Computed values

r2SCAN+rVV10 gives PbK8Te6 (space group I-42m) an energy above hull of 0.0 meV/atom, a cohesive energy of 2.79 eV/atom, a states at Fermi level of 0.23 per eV per atom, an unenhanced Sommerfeld coefficient of 8.1 mJ/(mol K²), a density of 3.88 g/cm³ and a formation energy with spin-orbit coupling of -1.076 eV/atom. r2SCAN meta-GGA predicts that FeNbGe (space group Pnma) has an energy above hull of 10 meV/atom, a cohesive energy of 5.35 eV/atom, a states at Fermi level of 0.47 per eV per atom, an unenhanced Sommerfeld coefficient of 3.30 mJ/(mol K²) and a density of 8.31 g/cm³. PBEsol+DMFT gives SnVTi2Se8 (space group P3m1) an electronic heat capacity coefficient γ of 28.96 mJ/(mol K²). DFT (PBEsol) predicts that GaAl2N3 (space group P-3m1) has a lowest optical phonon at the zone centre (negative if imaginary) of 168.2 cm⁻¹, a mean linear thermal expansion coefficient at 300 K of 8.115 10⁻⁶/K, a thermal expansion coefficient across the c axis at 300 K of 8.031 10⁻⁶/K, a thermal expansion coefficient along the c axis at 300 K of 8.283 10⁻⁶/K, a mean Grüneisen parameter at 300 K of 1.836 and a heat capacity at constant pressure at 300 K of 106.56 J/(mol K). r2SCAN meta-GGA predicts that LaVO4 (space group P21/c) has an isochoric heat capacity (50 K) of 22.8 J/(mol K), an isochoric heat capacity (100 K) of 55.8 J/(mol K), an isochoric heat capacity (200 K) of 93.0 J/(mol K), an isochoric heat capacity (298 K) of 112.8 J/(mol K), an isochoric heat capacity (600 K) of 136.8 J/(mol K) and an isochoric heat capacity (1000 K) of 144.6 J/(mol K). PBEsol+DMFT predicts that AlCoCr2Y2 (space group C2/m) has an electronic heat capacity coefficient γ of 28.080 mJ/(mol K²). r2SCAN meta-GGA gives In5Rh6Ta (space group Cmmm) an energy above hull of 3 meV/atom, a cohesive energy of 4.92 eV/atom, a states at Fermi level of 0.35 per eV per atom, an unenhanced Sommerfeld coefficient of 9.7 mJ/(mol K²), a density of 11.59 g/cm³ and a formation energy with spin-orbit coupling of -0.535 eV/atom. PBEsol+DMFT gives Ni5Li (space group P-62m) an electronic heat capacity coefficient γ of 99.24 mJ/(mol K²). PBEsol+DMFT gives the (110) surface of Pd5Ni (space group P4/mmm) (3.8 Å film) an electronic heat capacity coefficient γ of 39.246 mJ/(mol K²). r2SCAN meta-GGA gives Fe2HfB2 (space group I4/mmm) an energy above hull of 76 meV/atom, a cohesive energy of 6.18 eV/atom, a states at Fermi level of 0.29 per eV per atom, an unenhanced Sommerfeld coefficient of 3.35 mJ/(mol K²), a density of 9.90 g/cm³ and a formation energy with spin-orbit coupling of -0.567 eV/atom. PBEsol+DMFT gives TiTaNbHfC4 (space group P-1) ((100) biaxial strain, ε = -2.4%) an electronic heat capacity coefficient γ of 5.784 mJ/(mol K²). r2SCAN meta-GGA gives ZnRbBP2O8 (space group P-1) a vibrational entropy (50 K) of 29 J/(mol K), a vibrational entropy (100 K) of 75 J/(mol K), a vibrational entropy (200 K) of 160 J/(mol K), a vibrational entropy (298 K) of 230 J/(mol K), a vibrational entropy (600 K) of 399 J/(mol K) and a vibrational entropy (1000 K) of 547 J/(mol K).